DFT results

## orthorhombic VRu3Si2 (Cmcm, #63)
DFT (r2SCAN) results
shear modulus: 140 GPa
Young's modulus: 359 GPa

## SrMg11Rh (C2/m)
DFT (r2SCAN) results
shear modulus: 19.8 GPa
Young's modulus: 51.3 GPa
Poisson ratio: 0.29
density: 2.53 g/cm³
hydrostatic bulk modulus: 41.6 GPa
universal anisotropy index: 1.2

## cubic SrHfO3 (Pm-3m, #221)
DFT (r2SCAN) results
shear modulus: 107 GPa
Young's modulus: 266 GPa
Poisson ratio: 0.25
density: 7.47 g/cm³
hydrostatic bulk modulus: 175 GPa
universal anisotropy index: 0.32
measured: SrHfO3 (orthorhombic perovskite, Pnma): shear modulus = 87.9 GPa (ceramic, 298 K, 91% dense, ultrasonic pulse-echo), Young's modulus = 220 GPa (ceramic, 298 K, 91% dense, ultrasonic pulse-echo), density = 7.6 g/cm³

## trigonal TaWMn4 (P-3m1, #164)
DFT (r2SCAN) results
shear modulus: 114 GPa
Young's modulus: 263 GPa
Poisson ratio: 0.15
density: 11.7 g/cm³
hydrostatic bulk modulus: 126 GPa
universal anisotropy index: 0.08

## Ba2SmNbO6 (Fm-3m)
DFT (r2SCAN) results
shear modulus: 74.1 GPa
Young's modulus: 190 GPa
Poisson ratio: 0.28
density: 6.49 g/cm³
hydrostatic bulk modulus: 145 GPa
universal anisotropy index: 0.62
measured: density = 6.666 g/cm³

## triclinic Fe12SbO4(PO4)7 (P1, #1)
r2SCAN+U results
shear modulus: 40 GPa
Young's modulus: 104 GPa

## BaLa3Te4 (Cmmm)
r2SCAN+rVV10 results
shear modulus: 26.0 GPa
Young's modulus: 66.9 GPa
Poisson ratio: 0.29
density: 6.21 g/cm³
hydrostatic bulk modulus: 52.5 GPa
universal anisotropy index: 3.5

## cubic TiRuBeSn (F-43m, #216)
DFT (r2SCAN) results
shear modulus: 25 GPa
Young's modulus: 70 GPa

## C10H7BF2N2O2 (P-1)
r2SCAN+rVV10 results
shear modulus: 5.1 GPa
Young's modulus: 13.5 GPa
Poisson ratio: 0.33
density: 1.68 g/cm³
hydrostatic bulk modulus: 11.7 GPa
universal anisotropy index: 5.9

## VMoB2 (Amm2)
DFT (r2SCAN) results
shear modulus: 225 GPa
Young's modulus: 542 GPa

## monoclinic La3Pt2Sn4 (C2/m, #12)
DFT (r2SCAN) results
shear modulus: 30.0 GPa
Young's modulus: 79.0 GPa
Poisson ratio: 0.32
density: 8.63 g/cm³
hydrostatic bulk modulus: 64.3 GPa
universal anisotropy index: 0.73

## monoclinic NbVO4 (P2_1/c, #14)
r2SCAN+U results
shear modulus: 102 GPa
Young's modulus: 264 GPa
Poisson ratio: 0.30
density: 5.31 g/cm³
hydrostatic bulk modulus: 219 GPa
universal anisotropy index: 0.23

## tetragonal CrSnAsO6 (P4_2nm, #102)
r2SCAN+U results
shear modulus: 120 GPa
Young's modulus: 306 GPa

## monoclinic Sr2Pd2Zn (C2/c, #15)
DFT (r2SCAN) results
shear modulus: 23.1 GPa
Young's modulus: 60.6 GPa
Poisson ratio: 0.31
density: 6.28 g/cm³
hydrostatic bulk modulus: 53.4 GPa
universal anisotropy index: 0.30

## rhombohedral ordered Ba0.8Sr0.2HfO3 (R-3m, #166)
DFT (r2SCAN) results
shear modulus: 108 GPa
Young's modulus: 268 GPa
Poisson ratio: 0.24
density: 8.13 g/cm³
hydrostatic bulk modulus: 172 GPa
universal anisotropy index: 0.11

## hexagonal HfPdZn4 (P6/mmm, #191)
DFT (r2SCAN) results
shear modulus: 58.0 GPa
Young's modulus: 152 GPa
Poisson ratio: 0.31
density: 9.97 g/cm³
hydrostatic bulk modulus: 130 GPa
universal anisotropy index: 0.29

## trigonal Hf2(CN2)N2 (P-3m1, #164)
DFT (r2SCAN) results
shear modulus: 31 GPa
Young's modulus: 89 GPa

## tetragonal NaBaPoBr (P4/nmm, #129)
DFT (r2SCAN) results
shear modulus: 12 GPa
Young's modulus: 31 GPa

## tetragonal NbMnPd6 (P4/mmm, #123)
DFT (r2SCAN) results
shear modulus: 82.6 GPa
Young's modulus: 215 GPa
Poisson ratio: 0.30
density: 10.8 g/cm³
hydrostatic bulk modulus: 183 GPa
universal anisotropy index: 0.50

## orthorhombic Al2CO (Pna2_1, #33)
DFT (r2SCAN) results
shear modulus: 92 GPa
Young's modulus: 233 GPa

## rhombohedral Ba2Cu3 (R-3m, #166)
DFT (r2SCAN) results
shear modulus: 14.2 GPa
Young's modulus: 36.9 GPa
Poisson ratio: 0.30
density: 5.38 g/cm³
hydrostatic bulk modulus: 30.6 GPa
universal anisotropy index: 0.64

## Mg4Ag3 (R-3)
DFT (r2SCAN) results
shear modulus: 30.4 GPa
Young's modulus: 78.9 GPa
Poisson ratio: 0.30
density: 5.40 g/cm³
hydrostatic bulk modulus: 64.7 GPa
universal anisotropy index: 3.2

## trigonal ScPt2In2 (P-3m1, #164)
r2SCAN+rVV10 results
shear modulus: 52 GPa
Young's modulus: 139 GPa

## triclinic Y16ZrRu15O48 (P-1, #2)
DFT (r2SCAN) results
shear modulus: 70 GPa
Young's modulus: 187 GPa